{"compound": "cadmium tin bromide CdSnBr4", "space_group": "C2/m", "method": "rVV10", "unit cell volume [Å³]": 383.4, "number of atoms in the cell": 12, "volume per atom [Å³]": 31.95}
{"compound": "GeTiO4", "space_group": "P312", "method": "r2SCAN meta-GGA", "unit cell volume [Å³]": 253.4, "number of formula units Z": 2}
{"compound": "sodium copper zirconium selenide NaCuZrSe3", "space_group": "Cmcm", "method": "GGA-PBEsol", "unit cell volume (Z = 4) [Å³]": 512.3}
{"compound": "zinc-blende ZnSe", "space_group": "F-43m", "method": "PET-OMat-S (machine-learned potential)", "unit cell volume (Z = 4) [Å³]": 189.1}
{"compound": "Cd2Cu2SiGe", "space_group": "P-6m2", "method": "r2SCAN meta-GGA", "remark": "doubtful: it relaxed to a cell whose proportions differ from the given one's by over 8%", "unit cell volume [Å³]": 105.5, "number of formula units Z": 1, "volume per atom [Å³]": 17.59}
{"compound": "cesium selenide Cs2Se", "space_group": "Fdd2", "method": "SevenNet-0 (machine-learned potential)", "unit cell volume [Å³]": 1203, "number of atoms in the cell": 24}
{"compound": "Mg3Zn2Se2Te3", "space_group": "R3m", "method": "BLYP", "unit cell volume (hexagonal axes, 30 atoms) [Å³]": 951.8, "volume per atom [Å³]": 31.73}
{"compound": "La2NiCu3", "space_group": "Pmm2", "method": "r2SCAN meta-GGA", "unit cell volume (6 atoms) [Å³]": 121.4, "volume per atom [Å³]": 20.23}
{"compound": "CuAu-ordered CuInS2", "space_group": "P-4m2", "method": "HSE06 hybrid DFT", "unit cell volume (4 atoms) [Å³]": 85.87}
{"compound": "Sc2Ag2AlIn intermetallic", "space_group": "Pm", "method": "GGA-PBEsol", "remark": "doubtful: it relaxed to a cell whose proportions differ from the given one's by over 8%", "unit cell volume [Å³]": 115.7, "number of atoms in the cell": 6}
{"compound": "In5AlN4P2", "space_group": "P3m1", "method": "GGA-PBEsol", "unit cell volume [Å³]": 209.8, "number of atoms in the cell": 12, "volume per atom [Å³]": 17.48}
{"compound": "Na3B7O12", "space_group": "P-1", "method": "r2SCAN meta-GGA", "unit cell volume (Z = 2) [Å³]": 466.4, "volume per atom [Å³]": 10.60}
{"compound": "HfSiO4", "space_group": "P-3m1", "method": "CHGNet 0.3.0 (machine-learned potential)", "unit cell volume (12 atoms) [Å³]": 270.9, "volume per atom [Å³]": 22.57}
{"compound": "barium hafnium oxide BaHf3O6", "space_group": "R3m", "method": "MACE-MPA-0 (machine-learned potential)", "unit cell volume (hexagonal axes, 30 atoms) [Å³]": 411.5}
{"compound": "GeBiSbSe4", "space_group": "R3m", "method": "DFT-LDA", "unit cell volume (hexagonal axes, 21 atoms) [Å³]": 523.4}
{"compound": "cubic perovskite NaOsO3", "method": "r2SCAN meta-GGA", "unit cell volume [Å³]": 56.70, "number of formula units Z": 1, "volume per atom [Å³]": 11.34}
{"compound": "MgZnBr3Cl", "space_group": "P-1", "method": "PBE+D3(BJ)", "unit cell volume [Å³]": 298.8, "number of formula units Z": 2}
{"compound": "YScTa intermetallic", "space_group": "I4mm", "method": "optB88-vdW", "unit cell volume [Å³]": 141.8, "number of formula units Z": 2}
{"compound": "Sc2RhAg intermetallic", "space_group": "P4/mmm", "method": "r2SCAN meta-GGA", "unit cell volume (4 atoms) [Å³]": 72.40}
{"compound": "strontium yttrium gold silicide SrYAuSi3", "space_group": "Fmmm", "method": "r2SCAN meta-GGA", "unit cell volume (48 atoms) [Å³]": 1030, "volume per atom [Å³]": 21.46}
{"compound": "cesium sodium cadmium sulfide CsNaCdS2", "space_group": "I-4m2", "method": "mBEEF", "unit cell volume [Å³]": 290.2, "number of atoms in the cell": 10}
{"compound": "NbRh", "space_group": "P21/m", "method": "r²SCAN+SOC", "unit cell volume [Å³]": 63.33, "number of atoms in the cell": 4, "volume per atom [Å³]": 15.83}
{"compound": "NaS", "space_group": "Pm-3m", "method": "GGA-PBEsol", "unit cell volume [Å³]": 37.44, "number of atoms in the cell": 2}
{"compound": "GaSbSeTe2", "space_group": "C2/m", "method": "PBE+D3(BJ)", "unit cell volume (Z = 4) [Å³]": 543.7}
{"compound": "lanthanum yttrium copper silicide LaYCu2Si2", "space_group": "P-3m1", "method": "optB86b-vdW+U", "unit cell volume [Å³]": 118.1, "number of formula units Z": 1}
{"compound": "niobium tantalum carbide NbTa2C2", "space_group": "R-3m", "method": "HSE06 hybrid DFT", "unit cell volume (hexagonal axes, Z = 3) [Å³]": 190.1, "volume per atom [Å³]": 12.67}
{"compound": "Hf2MoPt", "space_group": "P4/mmm", "method": "PET-MAD-S 1.6 (machine-learned potential)", "unit cell volume (Z = 1) [Å³]": 72.44}
{"compound": "HfTaFeCoAs2", "space_group": "Pmn21", "method": "r2SCAN meta-GGA", "unit cell volume (Z = 2) [Å³]": 186.6, "volume per atom [Å³]": 15.55}
{"compound": "magnesium cadmium zinc oxide MgCdZn2O4", "space_group": "Amm2", "method": "SevenNet-0 (machine-learned potential)", "unit cell volume [Å³]": 224.8, "number of formula units Z": 2}
{"compound": "potassium platinum chloride K2PtCl4", "space_group": "P4/mmm", "method": "r2SCAN meta-GGA", "unit cell volume [Å³]": 204.2, "number of atoms in the cell": 7, "volume per atom [Å³]": 29.17}
{"compound": "copper tantalum niobium oxide Cu2TaNbO6", "space_group": "C2/m", "method": "r2SCAN meta-GGA", "unit cell volume [Å³]": 551.0, "number of formula units Z": 4}
{"compound": "HfTiAg10", "space_group": "I4/mmm", "method": "r2SCAN meta-GGA", "unit cell volume [Å³]": 421.2, "number of atoms in the cell": 24, "volume per atom [Å³]": 17.55}